Simulation summary

| Formula | Space group | Functional | Result |
|---|---|---|---|
| InGa2P3 | I-4m2, no. 119 | GFN1-xTB (tight binding) | unit cell volume (12 atoms) 281.1 Å³ |
| CsAsCl6 | F-43m, no. 216 | SCAN | conventional cell volume 1065 Å³; number of atoms in the cell 32; volume per atom 33.28 Å³ |
| NbRh4Al5 | P4/mmm, no. 123 | PET-MAD-S 1.6 (machine-learned potential) | unit cell volume (10 atoms) 139.5 Å³ |
| cubic BaTiO3 | - | PBEsol | cell volume V 62.98 Å³; number of atoms in the cell 5; volume per atom 12.60 Å³ |